DFT results

crystal; space group; system; functional; remark; result; experiment
orthorhombic Ca3YB24; Cmmm; -; DFT-r2SCAN; -; "colour parameter L* 57; a* coordinate in CIELAB color space -3; b* -8; CIELAB chroma 9"; -
trigonal La6MgSn2S14; P3; free carriers (electrons); r2SCAN + spin-orbit coupling; -; "600 K Seebeck coefficient when doped to 1e+18 carriers per cubic centimeter -722 uV/K; 600 K Seebeck coefficient when doped to 1e+19 carriers per cubic centimeter -523 uV/K; 600 K Seebeck coefficient when doped to 1e+20 carriers per cubic centimeter -325 uV/K; 600 K Seebeck coefficient when doped to 1e+21 carriers per cubic centimeter -130 uV/K"; -
cubic AgSbF6; Ia-3; point defect H_{i}, in the growth limit that most favours this defect; r2SCAN with HSE06 band edges; -; "defect formation energy ΔHD,q (q = +1, EF = EV) -1.10 eV; defect formation energy ΔHD,q (q = -1, EF = EV) 4.02 eV"; -
triclinic NaGaP2Se3S3; P1; -; rVV10; without LO-TO splitting; highest-frequency Γ mode without LO–TO splitting 518 cm⁻¹; -
scheelite LuNbO4; -; point defect Mg_{Lu}; DD-RSH-CAM; -; "E(+1/-1) - E_VBM 1.89 eV; E_CBM - E(+1/-1) 4.57 eV"; -
monoclinic Si2Se3S; Cm; free carriers (electrons); r2SCAN + spin-orbit coupling; -; "600 K Seebeck coefficient when doped to 1e+18 carriers per cubic centimeter -576 uV/K; 600 K Seebeck coefficient when doped to 1e+19 carriers per cubic centimeter -378 uV/K; 600 K Seebeck coefficient when doped to 1e+20 carriers per cubic centimeter -190 uV/K; 600 K Seebeck coefficient when doped to 1e+21 carriers per cubic centimeter -65 uV/K"; -
TlAlPAs; R3m; -; DFT-PBEsol; -; "wavenumber of the lowest-lying optical phonon at the Brillouin zone centre (negative if imaginary) 47.94 cm⁻¹; isotropic average of the lattice thermal conductivity tensor at 300 K 16.00 W/mK; 300 K lattice thermal conductivity (LTC) transverse to the c axis 17.82 W/mK; lattice thermal conductivity κL along c at 300 K 12.35 W/mK; isotropic average of the lattice thermal conductivity tensor at 300 K in the absence of isotopic disorder 16.05 W/mK"; -
cubic Al8SbAs7; F-43m; T = 600 K; DFT-r2SCAN; -; "3rd-order/2nd-order force ratio in percent for thermal displacements with classical statistics 22; Γ_4ph as a percentage of Γ_total for heat-carrying phonons 24"; -
FeNbO4; Pnc2; on the lattice of ScNbO4; Hartree-Fock; -; largest on-site spin moment 4.657 μ_B; -
triclinic SrAg2PdCl6; P1; -; r2SCAN+rVV10; -; "ΔE_hull 59 meV atom⁻¹; cohesive energy 3.36 eV/atom; crystal density 4.37 g/cm³"; -
triclinic NSe2; P1; -; DFT-r2SCAN; signs depend on the cell's orientation; "frequency-doubling coefficient d22 -87.7 pm/V; frequency-doubling coefficient d16 -56.4 pm/V; frequency-doubling coefficient d23 -6.19 pm/V; frequency-doubling coefficient d14 5.96 pm/V; frequency-doubling coefficient d33 3.07 pm/V; frequency-doubling coefficient d13 1.86 pm/V"; -
Ta3Ru8Al5; I4/mmm; -; DFT-r2SCAN; -; "crystal density 10.86 g/cm³; ΔE vs. competing phases 6 meV atom⁻¹; cohesive energy 6.57 eV/atom; D(EF) 0.36 per eV per atom"; -
rhombohedral Ni4Be4P; R3m; (11-20) face, NSP calculation; DFT-PBEsol; -; work function φ 5.01 eV; -
rhombohedral Ba2NiIrGa6; R-3m; -; DFT-r2SCAN; -; "colour parameter L* 79; a* coordinate in CIELAB color space 1; b* 0.00; CIELAB chroma 1"; -
Fr2LiCrF6; P-3m1; -; r2SCAN+U; -; "n-type DOS effective mass 16 m_0; conduction band effective density of states Nc at 300 K 1.7e+21 cm^-3; energy of the next same-spin conduction band above the lowest conduction band 0.00 eV; energy distance to the bottom of the conduction band of opposite spin 0.63 eV; hole effective mass 24 m_0; mh* (DOS) 15 m_0"; -
NbSCl2; C2; -; TASK; -; calculated electronic band gap 1.31 eV; -
hexagonal GeSb2Te4; R-3m; -; r2SCAN+rVV10; -; "ΔE_hull 8 meV atom⁻¹; cohesive energy 2.91 eV/atom; crystal density 6.33 g/cm³; formation energy with SOC -0.096 eV/atom"; density 6.467 g/cm³ (stable, layered, calculated from lattice parameters), formation enthalpy -79.14 kJ/mol, or -0.1172 eV/atom (layered tetradymite-like, 298 K, silver-saturated, extrapolated from 455-505 K, EMF of galvanic cells)
Hf3Ti2TaN6; Cm; -; DFT-r2SCAN; -; formation energy per atom -1.75 eV/atom; -
zircon-type thorium silicate (110) contacted by cubic niobium carbide (100); -; -; r2SCAN+rVV10 with HSE06 band edges; this method failed a lab check: a barrier's change between two metals on one substrate; "φBn 2.09 eV; φBp 4.71 eV"; -
triclinic Bi7Ta3O18; P1; holes; r2SCAN + spin-orbit coupling; The holes are so heavy that they may hop rather than move in bands, which the calculation assumes; "maximum S²σ/τ at 300 K 3.2 ×10¹⁰ W/(m K² s); maximum S²σ/τ at 600 K 3.6 ×10¹⁰ W/(m K² s); maximum S²σ/τ at 900 K 3.5 ×10¹⁰ W/(m K² s)"; -
orthorhombic Sr2Si; -; point defect Al_{Si}; r2SCAN with HSE06 band edges; -; "ZPL (h⁺ capture at q = -1) 0.60 eV; lattice reorganization energy λ (h⁺ capture, initial q = -1) 0.17 eV; mean phonon energy ħω for hole capture at q = -1 18 meV; lower-bound estimate of the Huang–Rhys parameter S for hole trapping in charge state -1 9.5; classical hole capture barrier from the configuration coordinate diagram (initial charge -1) 0.26 eV; emission maximum assuming radiative hole capture by a center of charge -1 0.42 eV"; -
Sr2IrCoSi2; P-4m2; neutral Ir-on-Si antisite, 24-atom cell, from the pure elements; r2SCAN+rVV10; -; energy of formation 3.13 eV; -
trigonal ZrTi3Mn6Si2; P3m1; -; DFT-r2SCAN; -; "crystal density 6.09 g/cm³; cohesive energy 4.41 eV/atom; D(EF) 0.59 per eV per atom"; -
tetragonal Ag6SiO4(SeO4); I41/amd; point defect V_{O}, 16h site at (0, 0.06, 0.43), in equilibrium with the host's decomposition products; r2SCAN with HSE06 band edges; further charges may be stable; defect formation energy ΔHD,q (q = 0, EF = EV) 0.19 eV; -
TbRh2Ge2; I4/mmm; -; DFT-r2SCAN; -; bulk modulus 146 GPa; -
tetragonal MoPd4Pt4; I4/mmm; -; DFT-r2SCAN; -; "Mo 4d projected DOS at the Fermi level (states/eV per Mo atom) 0.93; Pd 4d projected DOS at the Fermi level (states/eV per Pd atom) 0.54; Pt 5d projected DOS at the Fermi level (states/eV per Pt atom) 0.77"; -
tetragonal TiFe4Si3; P4/mmm; -; DFT-r2SCAN; -; "vibrational free energy at 50 K 57 meV atom⁻¹; vibrational free energy at 100 K 57 meV atom⁻¹; vibrational free energy at 200 K 50 meV atom⁻¹; vibrational free energy at 298 K 35 meV atom⁻¹; vibrational free energy at 600 K -49 meV atom⁻¹; vibrational free energy at 1000 K -217 meV atom⁻¹"; -
monoclinic YIrIn; C2/m; -; PET-OMat-S (machine-learned potential); doubtful: it relaxed to a cell whose proportions differ from the given one's by over 8%; formation energy per atom -0.60 eV/atom; -
B_Ge or B_Si at the SiO2/Si0.5Ge0.5(001) interface; -; 1.62×10¹⁴ cm⁻²; DFT-HSE06; "energies inside the insulator are largely the cost of charging the slab; an idealized interface; this method failed its lab check"; "dopant energy on the Si sublattice deep inside Si0.5Ge0.5, relative to the primary interface site 0.23 eV; substitutional impurity energy on the silicon site in the second atomic plane of Si0.5Ge0.5, referenced to the principal interface site 0.05 eV; substitutional impurity energy on the germanium site in the second atomic plane of Si0.5Ge0.5, referenced to the principal interface site 0.00 eV"; -
Sc9O3N7; Cm; -; DFT-r2SCAN; -; bulk modulus 183 GPa; -
rhombohedral Ga3Al4As7; R3m; -; DFT-r2SCAN; -; "wavenumber of the lowest-lying optical phonon at the Brillouin zone centre (negative if imaginary) 37.96 cm⁻¹; isotropic average of the lattice thermal conductivity tensor at 300 K 36.62 W/mK; 300 K lattice thermal conductivity (LTC) transverse to the c axis 42.63 W/mK; lattice thermal conductivity κL along c at 300 K 24.59 W/mK; isotropic average of the lattice thermal conductivity tensor at 300 K in the absence of isotopic disorder 37.12 W/mK"; -
wurtzite ZnO; -; (Mg_{Zn} + V_{Zn}) complex; DFT-r2SCAN; -; "E(+1/0) - E_VBM -0.19 eV; E(0/-1) - E_VBM 0.18 eV; E(-1/-2) - E_VBM 0.56 eV"; -